{"formula": "Cu₂BeTiTe₄", "sg": "#111", "xc": "DFT-HSE06", "total magnetic moment per formula unit [μB]": 0.00}
{"formula": "Ni₁₀HgAu", "sg": "#12", "xc": "DFT-HSE06", "remark": "doubtful: the cell isn't fully relaxed; another spin order may be lower", "net moment [μB per formula unit]": 8.81}
{"formula": "Na₂SiS₃", "sg": "#36", "xc": "r²SCAN+rVV10", "magnetic moment [μB per formula unit]": 0.00}
{"formula": "Re₃WS₄Se₄", "sg": "#187", "xc": "PBE+D3(BJ)", "net moment [μB per formula unit]": 0.21}
{"formula": "Mn₂OF₃", "sg": "#62", "xc": "r²SCAN+U", "net magnetic moment [μB/formula unit]": 0.00}
{"formula": "ZnBeS₂", "sg": "#160", "xc": "HSE06+D3", "magnetic moment [μB per formula unit]": 0.00}
{"formula": "Cs₂ZrO₃", "sg": "#63", "xc": "r²SCAN+rVV10", "total magnetic moment [μB/formula unit]": 0.00}
{"formula": "Fe₇Pd₉", "sg": "#139", "xc": "DFT-HSE06", "remark": "not the ground state", "magnetic moment per formula unit [μB]": 4.01}
{"formula": "Zr₄AgIn₃", "sg": "#139", "xc": "DFT-r2SCAN", "total spin moment per formula unit [μB]": 0.00}
{"formula": "BaCo₆As₂", "sg": "#123", "xc": "DFT-HSE06", "remark": "another spin order may be lower", "net magnetic moment per formula unit [μB]": 11.00}
{"formula": "Ti₆TaCo₅", "sg": "#71", "xc": "DFT-PBEsol", "net magnetic moment per formula unit [μB]": 1.68}
{"formula": "ZnSbAsO6", "sg": "P312", "xc": "DFT-r2SCAN", "magnetic moment [μB per formula unit]": 0.00}
{"formula": "Cr₂NiAg", "sg": "#123", "xc": "DFT-r2SCAN", "magnetic moment [μB per formula unit]": 0.00}
{"formula": "HgGe₅Si₂SbAs", "sg": "#156", "xc": "DFT-r2SCAN", "net moment [μB/formula unit]": 0.00}
{"formula": "Sr2Mo6O(OH)2S5", "sg": "P21/m", "xc": "DFT-PBEsol", "magnetic moment [μB/formula unit]": 0.00}
{"formula": "LiAl(CO3)2", "sg": "I-42d", "xc": "DFT-HSE06", "net magnetic moment [μB/formula unit]": 0.00}
{"formula": "Mn₃Co₂₀B₆", "sg": "#225", "xc": "DFT-PBE", "net moment per formula unit [μB]": 29.43}
{"formula": "KAgBi₂S₄", "sg": "#36", "xc": "DFT-r2SCAN", "net moment [μB/formula unit]": 0.00}
{"formula": "MnPtTeO₆", "sg": "#163", "xc": "r²SCAN+U", "net moment [μB per formula unit]": 0.00}
{"formula": "BaZrWN4", "sg": "C2/c", "xc": "DFT-r2SCAN", "net moment per formula unit [μB]": 0.00}
{"formula": "BaBiSe", "sg": "#129", "xc": "DFT-PBE", "net moment [μB per formula unit]": 0.00}
{"formula": "Zn₅TeSe₄", "sg": "#156", "xc": "r²SCAN+rVV10", "total magnetic moment [μB per formula unit]": 0.00}
{"formula": "Ba₃PdSc₂O₇", "sg": "#123", "xc": "DFT-r2SCAN", "magnetic moment [μB per formula unit]": 0.00}
{"formula": "YCo₄B", "sg": "#191", "xc": "DFT-PBE", "total magnetic moment [μB per formula unit]": 3.65}